According to DFT-r2SCAN, Mn4FeTe5 (R-3m) has a cell volume (hexagonal axes) of 724.2 Å³ and a number of atoms in the cell of 30.

At the DFT-r2SCAN level, Maddrell's salt (sodium metaphosphate) (P2₁/c, no. 14) shows a unit cell volume (Z = 12) of 755.4 Å³.

At the DFT-r2SCAN level, NaTlFeSc₂S₅ (P3m1, no. 156) shows a unit cell volume of 212.4 Å³ and a number of atoms in the cell of 10.

According to DFT-PBEsol, CoNiAl₂ (P2₁, no. 4) has a unit cell volume of 94.93 Å³, a number of formula units Z of 2 and a volume per atom of 11.87 Å³.

At the optB86b-vdW level, zinc blende mercury selenide (F-43m, no. 216) shows a unit cell volume (Z = 4) of 238.4 Å³ and a volume per atom of 29.80 Å³.

According to EAM (force field), 4H-silver has a volume of the conventional unit cell (4 atoms) of 68.64 Å³.

At the r2SCAN+rVV10 level, CuInSnS4 (Imma) shows a cell volume (Z = 4) of 574.3 Å³.

At the DFT-PBEsol level, LaSb₂O₄Cl (P4/mmm, no. 123) shows a unit cell volume of 129.7 Å³ and a number of formula units Z of 1.

According to r2SCAN+rVV10, Sr₂CeTi₂O₇ (I4/mmm, no. 139) has a cell volume V of 307.9 Å³, a number of formula units Z of 2 and a volume per atom of 12.83 Å³.

At the DFT-r2SCAN level, RbNaAg2Se2 (C2/m) shows a unit-cell volume (12 atoms) of 408.5 Å³.

According to DFT-HSE06, CaHgSn (P63/mmc) (remark: doubtful: it relaxed to a cell whose proportions differ from the given one's by over 8%) has a cell volume V of 165.0 Å³, a number of formula units Z of 2 and a volume per atom of 27.50 Å³.

At the DFT-PBEsol level, LiBaAgHfS₄ (P-42c, no. 112) shows a unit-cell volume (Z = 2) of 375.0 Å³ and a volume per atom of 23.44 Å³.

At the DFT-PBEsol level, B2 RhGa shows a cell volume V of 26.87 Å³ and a number of formula units Z of 1.

At the LAK level, HfTa₂NbC₄ (R3m, no. 160) shows a unit cell volume (hexagonal axes, Z = 3) of 280.1 Å³.

At the DFT-PBEsol level, InS (Pnnm) shows a unit-cell volume of 184.4 Å³ and a number of formula units Z of 4.

According to revPBE+D3, rock salt europium sulfide has a volume of the unit cell (Z = 4) of 189.8 Å³.

At the DFT-PBEsol level, EuMg2SiGe (Cmcm) shows a cell volume V of 424.9 Å³, a number of formula units Z of 4 and a volume per atom of 21.24 Å³.

At the DFT-PBE level, Na₃Au₃Sb₂ (R-3m, no. 166) shows a conventional cell volume (hexagonal axes) of 617.6 Å³, a number of formula units Z of 3 and a volume per atom of 25.73 Å³.

At the DFT-r2SCAN level, HgCdSeTe (Pmn21) shows a cell volume of 257.1 Å³ and a number of formula units Z of 2.

According to DFT-PBEsol, dicalcium silicate (P2₁/m, no. 11) has a cell volume of 181.7 Å³, a number of atoms in the cell of 14 and a volume per atom of 12.98 Å³.

At the EAM (force field) level, Ti₂TaCu₆ (P6/mmm, no. 191) shows a unit cell volume (Z = 1) of 125.1 Å³.

At the DFT-HSE06 level, KNa₄Cl₅ (Immm, no. 71) shows a unit-cell volume of 491.3 Å³ and a number of formula units Z of 2.

At the DFT-r2SCAN level, Mg₂CuGa₂ (C2/m, no. 12) shows a cell volume of 350.6 Å³, a number of atoms in the cell of 20 and a volume per atom of 17.53 Å³.

According to DFT-PBE, CuFeSe2 (P-42m) has a unit cell volume of 171.4 Å³, a number of formula units Z of 2 and a volume per atom of 21.43 Å³.

According to DFT-r2SCAN, SrAu₄CuGa₂ (R-3m, no. 166) has a volume of the conventional unit cell (hexagonal axes, Z = 3) of 469.9 Å³.

According to DFT (LDA), SnGeSi₆ (P-42m, no. 111) has a cell volume of 172.2 Å³, a number of atoms in the cell of 8 and a volume per atom of 21.52 Å³.

At the DFT-PBEsol level, Fe₃Ni₅ (Cmmm, no. 65) shows a unit-cell volume of 171.0 Å³, a number of formula units Z of 2 and a volume per atom of 10.69 Å³.

At the r2SCAN+SOC level, YIn₂GaN₄ (Pm, no. 6) shows a volume of the conventional unit cell of 120.0 Å³ and a number of formula units Z of 1.

According to DFT (LDA), Fe₄P (Pm-3m, no. 221) has a volume of the unit cell (5 atoms) of 63.90 Å³ and a volume per atom of 12.78 Å³.

At the DFT-PBEsol level, Zn₃S₂Se (P-4m2, no. 115) shows a unit cell volume of 242.6 Å³ and a number of atoms in the cell of 12.

According to PET-OMat-S (machine-learned potential), HfSn₃S₇Se (R3m, no. 160) has a cell volume V (hexagonal axes, 36 atoms) of 887.6 Å³ and a volume per atom of 24.66 Å³.

According to DFT-PBEsol, LuPt (Cmcm, no. 63) has a cell volume V of 162.4 Å³ and a number of formula units Z of 4.